Simulation summary

K$_{3}$Gd(PO$_{4}$)$_{2}$ in P2$_{1}$/m, 300 K | r2SCAN meta-GGA | lattice thermal conductivity along the a axis within a single 100 nm grain: 0.87 W/(m·K) | b-axis κ$_{ph}$ within one 100 nm crystallite: 1.3 W/(m·K) | c-axis lattice thermal conductivity of a single 100 nm grain: 1.1 W/(m·K)
Sr$_{6}$ScAl(BO$_{3}$)$_{6}$ in R-3, 300 K | r2SCAN meta-GGA | lattice thermal conductivity along the a axis within a single 100 nm grain: 2.0 W/(m·K) | b-axis κ$_{ph}$ within one 100 nm crystallite: 2.0 W/(m·K) | c-axis lattice thermal conductivity of a single 100 nm grain: 2.6 W/(m·K)